DFT results

MgNiCo$_{3}$O$_{8}$ (R$\bar{3}$m, no. 166) / r2SCAN+U / bulk-to-shear modulus ratio 1.75 / longitudinal elastic wave velocity (v$_{l}$) 6.43 km/s / shear wave velocity 3.66 km/s / average sound speed v$_{avg}$ 4.07 km/s / Debye temperature (Θ$_{D}$) 553 K / amorphous limit of the lattice thermal conductivity 1.6 W/m·K
La$_{7}$Mo$_{7}$O$_{30}$ (R$\bar{3}$, no. 148) / r2SCAN+U / bulk-to-shear modulus ratio 2.07 / longitudinal elastic wave velocity (v$_{l}$) 5.57 km/s / shear wave velocity 3.02 km/s / average sound speed v$_{avg}$ 3.37 km/s / Debye temperature (Θ$_{D}$) 425 K / amorphous limit of the lattice thermal conductivity 1.2 W/m·K